Formula  Space group  System  Theory  Frequency at which the normalised accumulated lattice thermal conductivity for 100 nm crystallites reaches 50% [cm^-1]  Frequency at which the normalised accumulated lattice thermal conductivity for 100 nm crystallites reaches 90% [cm^-1]
AgMgP2O7  C2  at 300 K  DFT-r2SCAN  94  292
InGeTe3  P-31m  at 600 K  r2SCAN+rVV10  32  61